Cs2NiFe(CN)6 [Fm-3m], at 300 K / r²SCAN / cubic-to-harmonic force ratio in percent at classical thermal displacements 16